Computed values

Formula  Symmetry  System  Functional  Remark  Result
Ba₃CaMg  Cmcm, No. 63  neutral point defect V_Mg, 30-site supercell  PBEsol  -  average DOS within approximately ±0.4 eV of the Fermi level 1.469 states/eV per atom
SrCuP  P6̄m2, No. 187  -  optB88-vdW  -  average DOS within approximately ±0.4 eV of the Fermi level 0.247 states/eV per atom
TiRuO₄  P2₁/c, No. 14  -  TM  -  average DOS within approximately ±0.4 eV of the Fermi level 0.552 states/eV per atom
MnPdNi₂  P4/mmm, No. 123  -  PBEsol  -  average DOS within approximately ±0.4 eV of the Fermi level 1.117 states/eV per atom; spin polarisation near the Fermi level 10.18 %; maximum site-projected spin moment 3.383 μ_B
NaCl-type HfC  -  -  LDA  -  average DOS within approximately ±0.4 eV of the Fermi level 0.150 states/eV per atom
CaNiSi₃  I4mm, No. 107  neutral point defect V_Si (4-fold site), 25-site supercell  r2SCAN+rVV10  -  average DOS within approximately ±0.4 eV of the Fermi level 0.307 states/eV per atom
Co₂AgS₄  Fd3̄m, No. 227  -  PBEsol+SOC  -  average DOS within approximately ±0.4 eV of the Fermi level 0.551 states/eV per atom
ordered Mg₇In₀.₅Ga₀.₅  P4/mmm, No. 123  -  PBEsol  doubtful  average DOS within approximately ±0.4 eV of the Fermi level 0.386 states/eV per atom
Ta2ZrCN2  Pm  -  r²SCAN  -  average DOS within approximately ±0.4 eV of the Fermi level 0.424 states/eV per atom; maximum zone-centre phonon frequency ω_max of the modelled cell 725.5 cm-1
C14 NbCo2  P63/mmc  -  r²SCAN  -  average DOS within approximately ±0.4 eV of the Fermi level 1.157 states/eV per atom; spin polarisation near the Fermi level -20.17 %; maximum site-projected spin moment 1.737 μ_B
Ca3AlO  Pm-3m  -  HSE06  -  average DOS within approximately ±0.4 eV of the Fermi level 0.453 states/eV per atom
La₆SbBi₅  C2/m, No. 12  uniaxial strain ∥ [100]: -1.5%  PBEsol  -  average DOS within approximately ±0.4 eV of the Fermi level 0.216 states/eV per atom; energy relative to the unstrained structure 1.346 meV per atom; σ_uniaxial (tensile > 0) -0.793 GPa
ScNi₄Cu  F4̄3m, No. 216  -  HSE12  -  average DOS within approximately ±0.4 eV of the Fermi level 0.442 states/eV per atom
Y₅Ti₃N₈  I4/mmm, No. 139  C2/m ordering, 58% unlike pairs  HSE03  -  average DOS within approximately ±0.4 eV of the Fermi level 0.231 states/eV per atom
Zr₄AuGe  P4/mcc, No. 124  -  PBEsol  -  average DOS within approximately ±0.4 eV of the Fermi level 0.960 states/eV per atom
Pd₄AgO₈  C2/m, No. 12  -  PBEsol  -  average DOS within approximately ±0.4 eV of the Fermi level 0.498 states/eV per atom; Voigt–Reuss–Hill shear modulus 16.59 GPa; E_Hill 45.81 GPa; Poisson's ratio νH in the Hill approximation 0.381; longitudinal sound velocity vl (polycrystalline) 3.733 km s⁻¹; aggregate shear-wave velocity VS 1.637 km s⁻¹
Sb₃S₃O  P6₃/m, No. 176  -  LDA  doubtful  average DOS within approximately ±0.4 eV of the Fermi level 0.292 states/eV per atom
Ag3Ga3S3Te2Se  P31m  -  rev-vdW-DF2  -  average DOS within approximately ±0.4 eV of the Fermi level 0.484 states/eV per atom
Sr₄Ga₁₂Al₁₅Si  Imm2, No. 44  -  r²SCAN  -  average DOS within approximately ±0.4 eV of the Fermi level 0.248 states/eV per atom
UAsSb  P4/nmm  -  r²SCAN  -  average DOS within approximately ±0.4 eV of the Fermi level 0.838 states/eV per atom; maximum site-projected spin moment 2.016 μ_B
Nb₅TiC₃N₃  P3m1, No. 156  -  PBEsol  -  average DOS within approximately ±0.4 eV of the Fermi level 0.557 states/eV per atom; spin polarisation near the Fermi level 4.02 %; maximum site-projected spin moment 0.334 μ_B
YPd₄P₂  P4₂/mnm, No. 136  neutral point defect Yᵢ, 28-site supercell  PBEsol  -  average DOS within approximately ±0.4 eV of the Fermi level 0.446 states/eV per atom
Ti₃Ru₂Sn₃  P6̄2m, No. 189  -  HSE06  -  average DOS within approximately ±0.4 eV of the Fermi level 0.378 states/eV per atom
TiSn₃Se₈  P2/m, No. 10  uniaxial strain ∥ [100]: +3.6%  TASK  -  average DOS within approximately ±0.4 eV of the Fermi level 0.174 states/eV per atom